Calculated properties

r2SCAN+U gives BaMgCrF₇ (P2₁/c, No. 14) a number of electrons in occupied 5p states per Ba atom of 6.0, a centroid of the occupied Ba 5p PDOS (E_VBM = 0) of -10.00 eV, a number of electrons in occupied 3d states per Cr atom of 3.9, a centroid of the occupied Cr 3d PDOS (E_VBM = 0) of -1.97 eV, a number of electrons in occupied 2p states per F atom of 5.7 and a centroid of the occupied F 2p PDOS (E_VBM = 0) of -3.38 eV.

r2SCAN meta-GGA gives SrPd₂B₂C (I4/mmm, No. 139) a number of electrons in occupied 4d states per Pd atom of 9.2, an E_F-referenced center of mass of the occupied Pd 4d partial DOS of -3.92 eV, a number of electrons in occupied 2p states per B atom of 2.5, an E_F-referenced center of mass of the occupied B 2p partial DOS of -4.75 eV, a number of electrons in occupied 2p states per C atom of 3.6 and an E_F-referenced center of mass of the occupied C 2p partial DOS of -4.27 eV.

r2SCAN+rVV10 gives C₁₀H₁₇Br₂N₃ (P2₁, No. 4) a number of electrons in occupied 2p states per C atom of 2.8, a centroid of the occupied C 2p PDOS (E_VBM = 0) of -5.33 eV, a number of electrons in occupied 1s states per H atom of 0.6, a centroid of the occupied H 1s PDOS (E_VBM = 0) of -5.99 eV, a number of electrons in occupied 2p states per N atom of 3.6 and a centroid of the occupied N 2p PDOS (E_VBM = 0) of -6.56 eV.

r2SCAN+rVV10 gives Sr₂La₄Bi₃O₂ (I4/mmm, No. 139) a number of electrons in occupied 5d states per La atom of 1.9, an E_F-referenced center of mass of the occupied La 5d partial DOS of -2.62 eV, a number of electrons in occupied 4f states per La atom of 0.2, an E_F-referenced center of mass of the occupied La 4f partial DOS of -2.68 eV, a number of electrons in occupied 6s states per Bi atom of 1.6 and an E_F-referenced center of mass of the occupied Bi 6s partial DOS of -10.97 eV.

r2SCAN meta-GGA predicts that Nb₂Rh₂GaSb (I4̄2d, No. 122) has a number of electrons in occupied 4d states per Nb atom of 4.1, a centroid of the occupied Nb 4d PDOS (E_VBM = 0) of -2.21 eV, a number of electrons in occupied 4d states per Rh atom of 8.2, a centroid of the occupied Rh 4d PDOS (E_VBM = 0) of -3.19 eV, a number of electrons in occupied 4s states per Ga atom of 1.2 and a centroid of the occupied Ga 4s PDOS (E_VBM = 0) of -6.43 eV.

r2SCAN meta-GGA predicts that Y₂Ag₂Ge₃ (Cmcm, No. 63) has a number of electrons in occupied 4d states per Y atom of 2.1, an E_F-referenced center of mass of the occupied Y 4d partial DOS of -2.75 eV, a number of electrons in occupied 4d states per Ag atom of 9.7, an E_F-referenced center of mass of the occupied Ag 4d partial DOS of -5.81 eV, a number of electrons in occupied 4s states per Ge atom of 1.4 and an E_F-referenced center of mass of the occupied Ge 4s partial DOS of -9.40 eV.

r2SCAN meta-GGA gives Ti₂Ru₅AlB₂ (P4/mbm, No. 127) a number of electrons in occupied 2p states per B atom of 2.4 and an E_F-referenced center of mass of the occupied B 2p partial DOS of -4.17 eV.

r2SCAN meta-GGA gives spinel CdRh₂O₄ a number of electrons in occupied 4d states per Cd atom of 9.9, a centroid of the occupied Cd 4d PDOS (E_VBM = 0) of -8.10 eV, a number of electrons in occupied 4d states per Rh atom of 7.3, a centroid of the occupied Rh 4d PDOS (E_VBM = 0) of -2.14 eV, a number of electrons in occupied 2p states per O atom of 5.0 and a centroid of the occupied O 2p PDOS (E_VBM = 0) of -4.56 eV.

r2SCAN meta-GGA predicts that La₄Zn₃Si₅ (P6̄m2, No. 187) has a number of electrons in occupied 3p states per Si atom of 3.2 and an E_F-referenced center of mass of the occupied Si 3p partial DOS of -2.68 eV.

r2SCAN meta-GGA predicts that ZrNbAs (Pmmn, No. 59) has a number of electrons in occupied 4p states per As atom of 3.6 and an E_F-referenced center of mass of the occupied As 4p partial DOS of -4.55 eV.

r2SCAN meta-GGA gives ScGaSn (Cmcm, No. 63) a number of electrons in occupied 3d states per Sc atom of 2.0, an E_F-referenced center of mass of the occupied Sc 3d partial DOS of -1.74 eV, a number of electrons in occupied 4s states per Ga atom of 1.2, an E_F-referenced center of mass of the occupied Ga 4s partial DOS of -5.71 eV, a number of electrons in occupied 4p states per Ga atom of 2.1 and an E_F-referenced center of mass of the occupied Ga 4p partial DOS of -3.09 eV.

r2SCAN meta-GGA predicts that BiGa₂Al(BO₃)₄ (C2, No. 5) has a number of electrons in occupied 4p states per Ga atom of 0.8, a centroid of the occupied Ga 4p PDOS (E_VBM = 0) of -4.98 eV, a number of electrons in occupied 3p states per Al atom of 0.7, a centroid of the occupied Al 3p PDOS (E_VBM = 0) of -5.03 eV, a number of electrons in occupied 2p states per B atom of 1.0 and a centroid of the occupied B 2p PDOS (E_VBM = 0) of -5.08 eV.

r2SCAN+rVV10 gives AuSbTe₂ (R3̄m, No. 166) a number of electrons in occupied 5s states per Te atom of 1.9, an E_F-referenced center of mass of the occupied Te 5s partial DOS of -11.78 eV, a number of electrons in occupied 5p states per Te atom of 4.2 and an E_F-referenced center of mass of the occupied Te 5p partial DOS of -3.61 eV.

r2SCAN meta-GGA predicts that NdNi₂Ge₂ (I4/mmm, No. 139) has a number of electrons in occupied 5d states per Nd atom of 2.3, an E_F-referenced center of mass of the occupied Nd 5d partial DOS of -2.62 eV, a number of electrons in occupied 3d states per Ni atom of 8.9, an E_F-referenced center of mass of the occupied Ni 3d partial DOS of -1.96 eV, a number of electrons in occupied 4s states per Ge atom of 1.4 and an E_F-referenced center of mass of the occupied Ge 4s partial DOS of -9.16 eV.

r2SCAN meta-GGA predicts that Sr₂Au₅Ga₃ (P4̄m2, No. 115) has a number of electrons in occupied 5d states per Au atom of 9.7, an E_F-referenced center of mass of the occupied Au 5d partial DOS of -4.62 eV, a number of electrons in occupied 4s states per Ga atom of 1.2, an E_F-referenced center of mass of the occupied Ga 4s partial DOS of -6.64 eV, a number of electrons in occupied 4p states per Ga atom of 2.5 and an E_F-referenced center of mass of the occupied Ga 4p partial DOS of -3.19 eV.

r2SCAN meta-GGA gives Pd₃Zn₇ (C2/m, No. 12) a number of electrons in occupied 4d states per Pd atom of 9.6, an E_F-referenced center of mass of the occupied Pd 4d partial DOS of -3.49 eV, a number of electrons in occupied 3d states per Zn atom of 10 and an E_F-referenced center of mass of the occupied Zn 3d partial DOS of -7.76 eV.

r2SCAN+U+rVV10 gives Tl₂Fe₂Br₇ (Cm, No. 8) a number of electrons in occupied 6s states per Tl atom of 2.0, a centroid of the occupied Tl 6s PDOS (E_VBM = 0) of -3.28 eV, a number of electrons in occupied 6p states per Tl atom of 0.8, a number of electrons in occupied 3d states per Fe atom of 6.1, a centroid of the occupied Fe 3d PDOS (E_VBM = 0) of -4.49 eV and a number of electrons in occupied 4p states per Br atom of 5.5.

r2SCAN meta-GGA gives Sc6NbIn5 (Cmmm) a number of electrons in occupied 3d states per Sc atom of 1.8, an E_F-referenced center of mass of the occupied Sc 3d partial DOS of -1.36 eV, a number of electrons in occupied 4d states per Nb atom of 4.6, an E_F-referenced center of mass of the occupied Nb 4d partial DOS of -0.79 eV, a number of electrons in occupied 5s states per In atom of 1.2 and an E_F-referenced center of mass of the occupied In 5s partial DOS of -5.86 eV.